Simulation summary

double perovskite Ba₂LuRuO₆; r2SCAN + SOC; orbital contribution to the O magnetic moment with spins oriented along the c axis: 0.003 μB; O orbital moment for magnetization along the a axis: 0.003 μB